DFT results

compound  symmetry  case  theory  HSE06 absorption coefficient at 193 nm [per μm]  ε_∞ (HSE06-IPA)  Abbe number from the HSE06 band structure
AgScO2  R-3m  wavelength: 193  HSE06 with independent particles  46.98  4.42  23.5